Mg2TiIr5Si2 [P4/mbm, No. 127], Mössbauer signal from 193Ir nuclei / r²SCAN / site-averaged isomer shift δ_IS (rel. to Ir metal): 0.10 mm/s
Li6TiI8 [R-3m, No. 166] / r²SCAN+U+rVV10 / net magnetic moment μ: 0.00 Bohr magnetons per atom
chromium(II) hydride(101) surface [I4/mmm, No. 139] / r²SCAN / vacuum work function: 4.32 eV
BaSbTe3 [P2_12_12_1, No. 19] / r²SCAN+rVV10 / G: 17 GPa / Young's modulus: 42 GPa
La2Pd2Te(100) surface [P4/mbm, No. 127], film thickness 7.8 Å / GGA-PBEsol / E_surf: 1.11 J m-2
SrCoP [P4/nmm], (001) surface, ending in Sr over P / r²SCAN+rVV10 / μ_loc (topmost Co atoms): 0.57 μ_B
SrAu2Sb2 [P4/nmm, No. 129] / r²SCAN+rVV10 / electronic density of states N(E_F) with SO coupling: 0.33 per eV per atom
GaAlTe3 [Cc, No. 9], point defect V_Al / r²SCAN+rVV10 with HSE06 band edges (remark: further charges may be stable) / no. of unpaired electrons for defect charge -1: 0.00 / no. of unpaired electrons for defect charge -2: 1 / no. of unpaired electrons for defect charge -3: 0.00
Ba7AgGa5Se15 [P31c, No. 159] / HSE / computed direct band gap: 3.04 eV
BaNi2TiO6 [Ama2] / r²SCAN+U / theoretical density: 4.83 g cm⁻³ / energy above the lowest-energy combination of other phases: 75 meV atom⁻¹
Ba13Ca2 [P-1, No. 2] / r²SCAN / saturation magnetization: 0.006 T / spin polarisation at the Fermi level: 7 %
CaI2·2H2O [C2/m, No. 12] / r²SCAN+rVV10 / mean Bader charge on calcium atoms: 1.59 e / mean Bader charge on oxygen atoms: -1.26 e / mean Bader charge on hydrogen atoms: 0.60 e / mean Bader charge on iodine atoms: -0.74 e
C10H14CoN2O10P2 [P2_1/c, No. 14] / r²SCAN+rVV10 / energy above hull (E_hull): 280 meV atom⁻¹ / cohesive energy per atom: 4.77 eV atom⁻¹ / theoretical density: 1.94 g cm⁻³
Li2CoW2O8 [P-1] / r²SCAN+U / net magnetic moment μ: 0.00 Bohr magnetons per atom
Mg3Au13 [P4mm, No. 99] / r²SCAN / imaginary part of the interband dielectric function at 3 eV: 8.4 / imaginary part of the interband dielectric function at 5 eV: 4.5
Fr2Mn3S4 [Ibam, No. 72] / r²SCAN+rVV10 / m_e* along a: 1.7 m0 / effective electron mass in the b direction: 4.3 m0 / electron effective mass along [001]: 9.6 m0